Computed values

According to r²SCAN, hafnium(IV) silicate (HfSiO4) [P4/nbm, #125] has a minimum optical phonon frequency ω_min at the Γ point (imaginary modes negative) of 124.9 1/cm, a mean clamped-ion dielectric constant of 4.126, a mean long-wavelength refractive index of 2.031 and a ne − no of -0.067. Experimentally, HfSiO4 (phase not stated) has an electronic permittivity of 3.8.
At the HSE06 level, InZnPSe [R3m, #160] shows a computed electronic band gap of 1.7 eV.
At the r2SCAN+rVV10 level, NaPbInCl4 [P21/m] shows an average Bader volume of Na of 9.7 Å3, an average Bader volume of Pb of 24.4 Å3, an average Bader volume of In of 33.9 Å3 and an average Bader volume of Cl of 33.1 Å3.
According to r²SCAN, NiPt2Ru3 [P4/mmm, #123] (-0.75% biaxial strain in the (100) plane) has a volume per atom of 13 Å³ per atom.
At the r²SCAN level, ZnRhMg [Amm2, #38] (+2% biaxial strain in the (100) plane) (remark: without LO-TO splitting) shows a maximum zone-center phonon frequency (no LO-TO splitting) of 332 1/cm.
At the r²SCAN level, Sn4Ag4Pr3 [Immm, #71] shows an unscreened intraband plasma energy of 2.87 eV, a minimum unscreened plasma energy over polarizations of 2.15 eV, a lowest volume plasmon energy Ep of 12.41 eV, a solar absorptivity of the opaque material of 50 %, a visible light transmittance of a 10 nm film of 24 % and a spectral extent of optical hyperbolicity of 0.00 eV.
According to GGA-PBEsol, Cu3Ti2Hf [P-3m1, #164] has a volume per atom of 15 Å³ per atom.
At the HSE06 level, ZnTlLiS2 [I-4m2, #119] shows a computed lowest direct bandgap of 2.57 eV, a bandgap calculated with spin–orbit coupling (SOC) of 2.31 eV and a computed minimum direct band gap with spin-orbit coupling of 2.45 eV.
At the r2SCAN+rVV10 level, GaKTe2 [C2, #5] shows a formation enthalpy of -0.8 eV per atom.
According to r²SCAN, the (110) surface plane of AlSc3O [Pm-3m, #221] (outermost layer 2 Sc, subsurface ScAlO) has a WF of 3.0 eV.
At the r²SCAN level, Li3GaB2O6 [P-1, #2] shows a modulus of rigidity (G) of 40.6 GPa, an elastic modulus (E) of 103 GPa, a negative ratio of transverse to axial strain of 0.27, a theoretical density of 2.97 g cm⁻³, a bulk modulus of elasticity of 57.3 GPa and an elastic anisotropy (universal index) of 2.3.
At the r²SCAN level, Y5BSe4 [I4/m] shows a Drude plasma frequency of 3.85 eV, an rms Fermi velocity ⟨v_F²⟩^(1/2) of 6.65 ×10⁵ m/s, a product of resistivity and mean free path of 22.3 ×10⁻¹⁶ Ω m², a minimum plasma energy ħω_p of 3.63 eV, a maximum plasma frequency of 4.26 eV and a ρλ product along the best axis of 18.7 ×10⁻¹⁶ Ω m².